DFT results

At the SCAN+rVV10 level, NaTiSe$_2$ (I$\bar{4}$m2, No. 119) shows a volume of the unit cell of 192.9 Å³ and a number of atoms in the cell of 8.
According to HSE06+D3(BJ), HfZr2S2Se2Te2 (Cm) has a conventional cell volume of 447.0 Å³ and a number of atoms in the cell of 18.
At the r²SCAN level, LiWSbO$_6$ (Pbcn, No. 60) shows a volume of the unit cell of 409.0 Å³ and a number of atoms in the cell of 36.
According to r²SCAN, MnPd$_3$O$_8$ (P2/m, No. 10) has a volume of the conventional unit cell (12 atoms) of 121.7 Å³.
According to r²SCAN, GaAl3P3Bi (Cm) has a unit cell volume of 366.5 Å³, a number of formula units Z of 2 and a volume per atom of 22.91 Å³.
According to r²SCAN, SrCa4Au2 (P21/m) has a volume of the conventional unit cell of 457.7 Å³, a number of formula units Z of 2 and a volume per atom of 32.69 Å³.
At the r²SCAN level, Sc$_5$Sb$_4$Te (I4/m, No. 87) shows a unit cell volume of 508.7 Å³ and a number of atoms in the cell of 20.
According to HSE06+D3, NbReS$_4$ (Pmma, No. 51) has a volume of the unit cell of 204.4 Å³ and a number of formula units Z of 2.
According to PET-MAD-S 1.6 (machine-learned potential), Ti2P4Te (P-6m2) has a cell volume V (Z = 1) of 171.3 Å³.
According to PET-OMAD-S (machine-learned potential), W$_4$N$_3$ (I4/mmm, No. 139) has a volume of the conventional unit cell (Z = 2) of 152.5 Å³ and a volume per atom of 10.89 Å³.
At the EAM (force field) level, Pt$_5$Ag$_4$ (I4/mmm, No. 139) shows a unit-cell volume (Z = 2) of 275.0 Å³ and a volume per atom of 15.28 Å³.
According to GGA-PBEsol, CaYS2 (P63/mmc) has a cell volume (8 atoms) of 170.3 Å³.
According to LDA, BAlAsSb (P3m1, No. 156) has a volume of the conventional unit cell (Z = 1) of 81.74 Å³.
According to r²SCAN, Gd2ScH3S3 (P-62m) has a volume of the unit cell (9 atoms) of 131.7 Å³.
According to r2SCAN+rVV10, IrAsTe (P213) has a volume of the unit cell of 236.4 Å³ and a number of formula units Z of 4.
According to PBEsol+D3(BJ), Cd$_4$SeTe$_3$ (Pmm2, No. 25) has a cell volume V of 252.7 Å³ and a number of formula units Z of 1.
According to PBE+U, CsPtCoF$_5$ (Imma, No. 74) has a volume of the unit cell of 558.1 Å³ and a number of formula units Z of 4.
At the r²SCAN level, Ti$_3$Te (Pm$\bar{3}$m, No. 221) shows a conventional cell volume of 70.33 Å³ and a number of atoms in the cell of 4.
According to GGA-PBEsol, AgY$_2$AsTe$_2$ (I$\bar{4}$m2, No. 119) has a unit cell volume of 413.5 Å³, a number of atoms in the cell of 12 and a volume per atom of 34.45 Å³.
According to PBE0-1/3, Au$_2$Mo$_2$O$_7$ (P$\bar{1}$, No. 2) has a unit cell volume of 359.7 Å³, a number of atoms in the cell of 22 and a volume per atom of 16.35 Å³.
At the GGA-PBEsol level, LiInTaNbN$_4$ (F222, No. 22) shows a volume of the unit cell of 337.5 Å³ and a number of atoms in the cell of 32.
According to r²SCAN, SrAg$_2$Te$_2$ (I4/mmm, No. 139) has a volume of the unit cell of 278.7 Å³ and a number of atoms in the cell of 10.
At the r2SCAN+rVV10 level, Rb$_3$Hg$_2$F$_7$ (Cmcm, No. 63) shows a volume of the unit cell of 916.3 Å³ and a number of formula units Z of 4.
At the PBE+U level, SrCu$_3$V$_4$O$_{12}$ (C2/m, No. 12) shows a conventional cell volume of 412.4 Å³ and a number of atoms in the cell of 40.